Calculated properties

With GGA-PBEsol, we obtain for orthorhombic Li₂SiSe₃ [Cmc2₁] a unit cell volume (Z = 4) of 543.8 Å³.